{"formula": "Sc8Se3Te", "sg": "#107", "xc": "r²SCAN", "cell volume V [Å³]": 557.5, "number of formula units Z": 2}
{"formula": "NPS2Y4", "sg": "#10", "xc": "BEEF-vdW", "unit cell volume (8 atoms) [Å³]": 160.8}
{"formula": "BeGeN2", "sg": "Pna21", "xc": "r2SCAN+rVV10", "cell volume V [Å³]": 147.0, "number of formula units Z": 4}
{"formula": "MnFe3PdPt5", "sg": "Pmm2", "xc": "BEEF-vdW", "remark": "not the ground state", "unit cell volume [Å³]": 148.1, "number of atoms in the cell": 10}
{"formula": "AgBiCl6Sr", "sg": "#163", "xc": "r2SCAN+rVV10", "unit-cell volume [Å³]": 508.3, "number of atoms in the cell": 18}
{"formula": "S6Si2Sn", "sg": "#5", "xc": "GGA-PBEsol", "unit-cell volume [Å³]": 412.3, "number of formula units Z": 2, "volume per atom [Å³]": 22.91}
{"formula": "MgPd2SrZn2", "sg": "#164", "xc": "HSE", "cell volume V (6 atoms) [Å³]": 124.2, "volume per atom [Å³]": 20.70}
{"formula": "In2SeTe", "sg": "#160", "xc": "PET-OMAD-S+D3(BJ) (machine-learned potential)", "volume of the conventional unit cell (hexagonal axes) [Å³]": 358.6, "number of formula units Z": 3}
{"formula": "HfIn", "sg": "#221", "xc": "CHGNet 0.3.0 (machine-learned potential)", "volume of the conventional unit cell (Z = 1) [Å³]": 43.27}
{"formula": "AlB2P3", "sg": "#156", "xc": "PET-OMAD-S+D3(BJ) (machine-learned potential)", "unit cell volume (6 atoms) [Å³]": 82.92}
{"formula": "MnTa2", "sg": "#140", "xc": "HISS", "remark": "doubtful", "unit cell volume [Å³]": 205.0, "number of atoms in the cell": 12, "volume per atom [Å³]": 17.08}
{"formula": "Chevrel-phase Mo6Se8Tl", "xc": "r²SCAN", "volume of the unit cell (hexagonal axes) [Å³]": 1003, "number of formula units Z": 3}
{"formula": "AlCs2F6Na", "sg": "#225", "xc": "LDA", "cell volume V [Å³]": 588.2, "number of atoms in the cell": 40}
{"formula": "Lu3O12Ti4", "sg": "#62", "xc": "r2SCAN+U", "unit cell volume [Å³]": 848.2, "number of formula units Z": 4}
{"formula": "Fe2GaMn", "sg": "#123", "xc": "PET-OMat-S (machine-learned potential)", "conventional cell volume [Å³]": 48.99, "number of atoms in the cell": 4, "volume per atom [Å³]": 12.25}
{"formula": "AlCrN2Zr4", "sg": "#187", "xc": "MACE-MPA-0 (machine-learned potential)", "volume of the unit cell (8 atoms) [Å³]": 130.1}